Simulation summary

CaRhZn₅ (P4/mmm) by PBEsol → heat of formation -0.14 eV atom⁻¹
MnSi₂ (P4/mmm) by PBEsol → compression modulus 177 GPa
tetragonal ZrO₂ (001) on a cubic BaO (100) substrate by r2SCAN+rVV10 → ideal work of separation 0.37 J m⁻², shortest film–substrate distance 2.90 Å, interface dipole (ID) 0.66 eV
ordered Ta₀.₅Nb₁.₅Se₃ (P6₃22) by r2SCAN → distance to the convex hull 42 meV atom⁻¹, E_coh per atom 5.20 eV atom⁻¹, ρ_calc 7.42 g/cm^3, formation energy E_f calculated with spin–orbit coupling (SOC) -0.957 eV atom⁻¹
ScBi₂SbS₆ (P1), -1.2% strain applied along the [001] axis by PBEsol → elastic strain energy 0.516 meV atom⁻¹, uniaxial stress (+ tensile, − compressive) -0.534 GPa
rutile GeO₂ by r2SCAN50 → calculated largest E_g near the Fermi energy 7.680 eV, calculated highest occupied to lowest unoccupied eigenvalue gap 7.680 eV; vs measured: band gap 4.68 eV (rutile)
Fe₆Ge₂C (P4/mmm) by r2SCAN → net magnetization 0.65 T, spin polarization at the Fermi level 18 %
SrLa2Ta2N6 (I4/mmm), holes by r2SCAN+SOC (remark: The undoped crystal's own electrons and holes change the coefficient by 10 μV/K or more up to 10¹⁹ per cm³ at 600 K and up to 10²⁰ at 900 K, and the second set's often at heavier doping and lower temperature too. Those values, of which some even have their sign reversed, hang on the gap, and on giving electrons and holes the same relaxation time. r2SCAN usually makes a gap too narrow. HSE06 gives these bands a gap of 0.84 eV) → S (300 K, doping 1e+18 cm⁻³) 524 uV/K, S (300 K, doping 1e+19 cm⁻³) 331 uV/K, S (300 K, doping 1e+20 cm⁻³) 140 uV/K, S (300 K, doping 1e+21 cm⁻³) 39 uV/K
La₄OS₄Cl₂ (Cmc2₁) by r2SCAN shifted to the HSE06 gap → zero-frequency electronic refractive index 2.30, clamped-ion dielectric permittivity ε(∞) 5.29, optical constant n at 589 nm 2.40, birefringence Δn at long wavelengths 0.052, birefringence Δn at 589 nm 0.064, Abbe value 17
a-Na₂Si₂O₅, chromium atom occupying a silicon site, site-to-site average by HSE06 (remark: this method missed its lab check; a learned potential made the glass; HSE06 spreads holes too much in silica; only 3 of 6 sites gave a value) → vertical CTL (0 → +1) vs. VBM 0.28 eV, E_CBM − ε_vert(0→+1) 5.00 eV
PdGeS₃ (C2/m) by r2SCAN and r2SCAN+rVV10 → static ε_r 8.2
La₃Cu₄As₄O₂ (I4/mmm) by r2SCAN → resistivity–mean free path product along the worst axis 468 ×10⁻¹⁶ Ω m²